First-principles data

When Ge1 In1 S3 in P$\bar{3}$1m, trigonal is calculated with r2SCAN+rVV10, the D$_{calc}$ is 4.19 g/cm^3, the decomposition energy (negative if stable) is 6 meV per atom and the energy of cohesion is 3.76 eV/atom.
When an Al$_{0.9375}$Ga$_{0.0625}$As$_{0.375}$Sb$_{0.625}$/In$_{0.75}$Ga$_{0.25}$As$_{0.875}$Sb$_{0.125}$ heterostructure, (001) orientation, at the in-plane lattice constant of In$_{0.75}$Al$_{0.25}$As is calculated with HSE06+SOC, the conduction band discontinuity ΔE$_c$ (positive if higher in In$_{0.75}$Ga$_{0.25}$As$_{0.875}$Sb$_{0.125}$) is -1.10 eV, the valence band discontinuity ΔE$_v$ (positive if higher in Al$_{0.9375}$Ga$_{0.0625}$As$_{0.375}$Sb$_{0.625}$) is -0.118 eV, the computed band gap of Al$_{0.9375}$Ga$_{0.0625}$As$_{0.375}$Sb$_{0.625}$ is 1.47 eV and the computed band gap of In$_{0.75}$Ga$_{0.25}$As$_{0.875}$Sb$_{0.125}$ is 0.254 eV.
When Ca2 Ga10 Pd1 in I4/mmm, tetragonal is calculated with r2SCAN, the plasma frequency is 5.03 eV, the root mean square (RMS) electron velocity on the Fermi surface is 8.57 ×10⁵ m/s, the figure of merit ρ$_{0λ}$ is 17.6 ×10⁻¹⁶ Ω m², the ħω_p,min is 3.26 eV, the largest principal plasma frequency is 5.71 eV and the ρ$_{0λ}$ along the best axis is 13.8 ×10⁻¹⁶ Ω m².
We ran r2SCAN+rVV10 shifted to the HSE06 gap on Br6 Sc1 Sr1 Tl1 in P$\bar{3}$1c, trigonal and found that its lowest photon energy with direct absorption coefficient α$_{dir}$ ≥ 1 μm⁻¹ is 4.05 eV, its computed absorption onset energy minus bandgap is 0.29 eV, its lowest photon energy with direct absorption coefficient α$_{dir}$ ≥ 10 μm⁻¹ is 4.28 eV, its optical absorption coefficient for vertical transitions at a wavelength of 589 nm is 0.00 per μm and its theoretical maximum power conversion efficiency of a 0.5 μm thick solar cell from direct absorption is 0.0 %.
We ran r2SCAN on L21 Ru$_2$TiGe(1 0 0) surface (outermost layer a half layer of Ru, subsurface TiGe) and found that its work function is 3.5 eV.
We ran r2SCAN+rVV10 on Rb3 Sc2 Se6 Tb1 in C2/m, monoclinic and found that its nearest-neighbour Sc–Se distance is 2.75 Å, its nearest-neighbour Tb–Se distance is 2.86 Å and its nearest-neighbour Rb–Se distance is 3.32 Å.
When NiPtCu6 in P4/mmm is calculated with r2SCAN, the volume per atom is 12 Å³/atom.
We ran r2SCAN+U on Sr2FeAs2O6 in C2/m and found that its Θ$_{CW}$ is 2.8 K.